Task: estimate the MS2 result for B11 ZrAg.
Answer: cell volume V (Z = 2) 78.76 Å³

Task: estimate the DFT (r2SCAN) result for tetragonal Ag4SiP8 [I41/a, tetragonal].
Answer: cell volume V 985.4 Å³ and number of atoms in the cell 52

Task: estimate the DFT-PBEsol result for orthorhombic Al3BP4 [Amm2, orthorhombic].
Answer: cell volume V 289.5 Å³, number of atoms in the cell 16 and volume per atom 18.10 Å³

Q: What does DFT-PBEsol give for monoclinic ordered PbZnS1.5Te0.5 [Pm, monoclinic]?
A: The cell volume V is 205.1 Å³, the number of atoms in the cell is 8 and the volume per atom is 25.64 Å³.

Task: estimate the PET-OMAD-S (machine-learned potential) result for Ag5CuSn2 [Pmm2].
Answer: cell volume V 139.3 Å³ and number of atoms in the cell 8

Task: estimate the SOGGA result for tetragonal ordered Ta1.5Nb1.5In [I4mm, tetragonal].
Answer: cell volume V (16 atoms) 291.4 Å³

Task: estimate the DFT-PBEsol result for tetragonal SrZn2Ge2 [I4/mmm, tetragonal].
Answer: cell volume V 196.9 Å³, number of atoms in the cell 10 and volume per atom 19.69 Å³

Task: estimate the DFT (r2SCAN) result for tetragonal Ta5Al3 [I4/mcm, tetragonal].
Answer: cell volume V 542.5 Å³ and number of formula units Z 4

Task: estimate the hybrid DFT (HSE06) result for tetragonal Lu3RhNi2 [P4/mmm, tetragonal] (remark: doubtful: a missing or small moment may come from starting with too little spin, or none).
Answer: cell volume V (Z = 1) 109.5 Å³

Task: estimate the DFT (r2SCAN) result for USb2 [P4/nmm].
Answer: cell volume V (6 atoms) 165.1 Å³

Task: estimate the DFT-PBEsol result for orthorhombic NiGe [Pnma, orthorhombic].
Answer: cell volume V (8 atoms) 104.9 Å³

Q: What does r2SCAN+rVV10 give for hexagonal YBeGe [P63/mmc, hexagonal]?
A: The cell volume V (Z = 2) is 107.0 Å³ and the volume per atom is 17.84 Å³.

Q: What does SevenNet-l3i5 (machine-learned potential) give for tetragonal Ba2InNbO6 [P4/mmm, tetragonal]?
A: The cell volume V (10 atoms) is 150.4 Å³.

Task: estimate the DFT (r2SCAN) result for monoclinic Er3Co2Ge4 [C2/m, monoclinic].
Answer: cell volume V (18 atoms) 327.6 Å³ and volume per atom 18.20 Å³

Task: estimate the DFT (r2SCAN) result for Fe5Co6Ge [Immm].
Answer: cell volume V 277.0 Å³ and number of atoms in the cell 24

Q: What does DFT (r2SCAN) give for orthorhombic ZrRhSn [Pnma, orthorhombic]?
A: The cell volume V is 232.2 Å³, the number of atoms in the cell is 12 and the volume per atom is 19.35 Å³.